When interfacial sulfur impurity on silicon lattice sites, Ti₅Si₃(101̄1) on Si(001) (sheet concentration of 1.69×10¹⁴ atoms/cm²) is calculated with DFT-HSE06 (remark: another sort of site lies lower; a lone dopant may differ; an idealized interface; the same calculation in r2SCAN failed its lab check), the n-type Schottky barrier height is 0.22 eV and the φB,p is 0.93 eV.
When wurtzite-stannite HgCu₂GeS₄ is calculated with DFT-r2SCAN, the binding energy Eb of the Frohlich hole polaron is 16 meV and the binding energy Eb of the Frohlich electron polaron is 6 meV.
When Mg3PtIn3Ge2 (space group P-62m) is calculated with DFT-r2SCAN, the imaginary part of the dielectric constant due to interband transitions at 3 eV is 22 and the imaginary part of the dielectric constant due to interband transitions at 5 eV is 6.0.
We ran r2SCAN+rVV10 with HSE06 band edges on V(110) on YOF(0001) (rhombohedral oxyfluoride structure) and found that its n-SBH is 2.35 eV.
We ran DFT-HSE06 on CsSbS₂ (space group R3̄m, #166) and found that its calculated Eg (direct) is 1.922 eV.
When MnGa(110) grown on CaMg₂Sb₂(0001) is calculated with r2SCAN+rVV10 (remark: this method failed a lab check: work of separation), the work per unit area to separate the interface into two free surfaces is 1.14 J m⁻².
We ran r2SCAN+rVV10 on C₈H₁₂N₂O₃ (space group P2₁, #4) and found that its effective mass of electrons is 1.60 m0.
We ran rVV10 on Bi₃S₃Se₂ (space group I4/mmm, #139) and found that its DOS near EF (about ±0.4 eV) is 0.498 states/eV per atom.
When Pb₃Zn₃WO₁₄P₂ (space group P321, #150) is calculated with r2SCAN + spin-orbit coupling, the energy separation of the spin-split valence bands is 35 meV, the conduction-band spin splitting Δc is 60 meV and the k-linear conduction-band spin-splitting coefficient is 0.30 eV Å.
We ran DFT-r2SCAN on SnPdMg₂ (space group P6₃/mmc, #194) and found that its ΔEf is -0.5 eV/atom.
When CuNb₁₁ (space group Immm, #71) is calculated with DFT-HSE06, the DOS near EF (about ±0.4 eV) is 0.855 states/eV per atom.
We ran r2SCAN+rVV10 on BiCa₄SbI₂ (space group P2/m, #10) and found that its effective mass mn* for electrons 14° away from the c axis is 0.40 m0, its electron m* (∥ b) is 0.41 m0 and its electron mass in a direction 14° away from the perpendicular to the b–c plane is 0.45 m0.
We ran HSE06 + spin-orbit coupling on holes in AsTeSe (space group C2/m, #12) and found that its peak relaxation-time-normalized power factor at 300 K is 17 ×10¹⁰ W/(m K² s), its peak relaxation-time-normalized power factor at 600 K is 43 ×10¹⁰ W/(m K² s) and its peak relaxation-time-normalized power factor at 900 K is 67 ×10¹⁰ W/(m K² s).
We ran r2SCAN shifted to the HSE06 gap on Sr₂AgB₂O₆ (space group C2/m, #12) and found that its threshold energy for direct absorption of 10 per micrometer is 2.09 eV and its ideal solar conversion efficiency of a 0.5 micron thick PV cell without phonon-assisted absorption is 19.6 %.
When SnCoNiF₆ (space group P312, #149) is calculated with r2SCAN+U, the ΔE to next VB (same spin) is 0.39 eV.
We ran DFT-r2SCAN on ZnTiB₂O₆ (space group P2₁/c, #14) and found that its specific heat capacity at constant volume cV (T = 298 K) is 0.679 J g⁻¹ K⁻¹.